Simulation summary

We ran r2SCAN on the Mössbauer hyperfine parameters of 193Ir in CaIrGe<sub>2</sub> [Immm] and found that its Ir isomer shift relative to Ir metal is 0.28 mm/s.